{"compound": "monoclinic Ir3Te4", "space_group": "C2/m", "method": "r2SCAN+rVV10", "unit-cell volume (Z = 2) [Å³]": 310.0}
{"compound": "Ag2HgSiSe4", "space_group": "Pmn21", "method": "r2SCAN", "unit cell volume (16 atoms) [Å³]": 413.0, "volume per atom [Å³]": 25.82}
{"compound": "Zr5TiCo6", "space_group": "C2/m", "method": "r2SCAN", "cell volume (Z = 2) [Å³]": 378.5}
{"compound": "trigonal Al2InAs3", "space_group": "P3m1", "method": "PBE", "cell volume V [Å³]": 152.5, "number of atoms in the cell": 6}